Computed values

Calculations on Ca2H3Br [P-3m1, No. 164] (calculated at 300 K) with r2SCAN yield a lattice thermal conductivity (a) of 2.2 W/(m K) and a lattice thermal conductivity (b) of 2.2 W/(m K).
With r2SCAN, we obtain for AgAu4Bi [F-43m] a volume of 20 Å³ per atom.
With LAK, we obtain for ZnCo2W [P4/mmm, No. 123] (-1.6% (001) biaxial strain) a theoretical band gap of 0.0 eV.
Calculations on Al2Mg15Ba2 [R-3m, No. 166] with r2SCAN yield a shear modulus of 29 GPa and a Young's modulus of 68 GPa.